DFT results

| Formula | Symmetry | Method | Result |
|---|---|---|---|
| Ru2IrO6 | P321 | hybrid DFT (HSE06) | computed band gap 0.00 eV |
| LuZrGe4 | Pm | PET-OMAD-S (machine-learned potential) | lowest optical-branch frequency at the BZ center (negative for an imaginary mode) 80.66 cm⁻¹ |
| Fe7Al3H2 | Cmmm, No. 65 | DFT (r2SCAN) | ΔHf -0.13 eV/atom |
| Cr2W | Fmmm, No. 69 | BEEF-vdW | density of states within about 0.4 eV of the Fermi energy 0.750 states/eV per atom |